Simulation summary

Q: What does r²SCAN+rVV10 give for AuSbS₃ [Pmmm]?
A: The ρ is 5.83 g/cm³, the signed distance to the hull of all other phases (positive above) is 214 meV atom⁻¹, the energy of cohesion is 3.15 eV atom⁻¹ and the electronic density of states at the Fermi level N(EF) is 0.36 per eV per atom.

Task: estimate the r²SCAN+rVV10 result for InGaZrBr₆ [P-31c].
Answer: shortest Zr–Br bond length 2.64 Å, shortest Ga–Br bond length 3.01 Å and shortest In–Br bond length 3.21 Å